formula  space group  theory  result
CeLiO2  P21/c, No. 14  r²SCAN+U  lattice vibrational entropy at 50 K 5.2 J/(mol K); lattice vibrational entropy at 100 K 20.4 J/(mol K); lattice vibrational entropy at 200 K 56.0 J/(mol K); lattice vibrational entropy at 298 K 85.6 J/(mol K); lattice vibrational entropy at 600 K 148.0 J/(mol K); lattice vibrational entropy at 1000 K 197.2 J/(mol K)
In3RhCa2  P63/mmc, No. 194  r²SCAN  E_hull 39 meV atom⁻¹; E_coh per atom 3.38 eV/atom; total density of states (TDOS) at EF 0.48 per eV per atom; bare linear specific-heat coefficient γb 6.84 mJ/(mol K²); crystal density 6.27 g cm⁻³
Fe4ZrHf2Si4  Immm, No. 71  r²SCAN  E_hull 27 meV atom⁻¹; E_coh per atom 5.67 eV/atom; total density of states (TDOS) at EF 0.44 per eV per atom; bare linear specific-heat coefficient γb 11.3 mJ/(mol K²); crystal density 8.13 g cm⁻³; formation enthalpy with spin-orbit coupling -0.604 eV/atom
LaBaSbO5  P21/c, No. 14  PET-OMat, harmonic, on a structure that the potential relaxed and DFT didn't  upper edge divided by lower edge of the lowest-frequency gap in the phonon spectrum computed with a machine-learning force field (1 without a gap) 1.08; zero-point vibrational energy (ZPVE) from a machine-learning interatomic potential 54.0 meV atom⁻¹; S_vib (298 K, MLIP) 200.8 J/(mol K)